Computed values

r2SCAN gives Mg4ZrAg (P4/mmm) (remark: without LO-TO splitting) a highest-frequency Γ mode without LO–TO splitting of 262 cm⁻¹.